According to r2SCAN meta-GGA, hexagonal intermetallic MnPtGa (space group P-62m) has a states at Fermi level with spin-orbit coupling of 0.33 per eV per atom.
At the r2SCAN meta-GGA level, monoclinic MoSm2O6 (at 300 kelvin) shows a frequency below which heat is carried in 100 nm grains (50%) of 59 cm-1 and a frequency below which heat is carried in 100 nm grains (90%) of 232 cm-1.
According to DFT-LDA, tetragonal intermetallic Pd2Zn(103) (space group I4/mmm) has a work function of 5.22 eV.
According to r2SCAN meta-GGA, orthorhombic silver selenide Ag3Se2 (space group Fdd2) has a volume of 22.2 Å³ per atom.